First-principles data

compound	symmetry	functional	result
Cu2NaTeCl8	P-1	r2SCAN+rVV10	N_V (300 K) 5.1e+19 cm^-3; separation of the two highest valence bands in the VBM spin channel 0.28 eV; energy separation between the spin-up and spin-down valence-band maxima 0.37 eV
cubic perovskite MnLaO3	-	r2SCAN+U	mean Bader atomic volume of lanthanum 17.9 Å^3; mean Bader atomic volume of manganese 7.0 Å^3; mean Bader atomic volume of oxygen 11.6 Å^3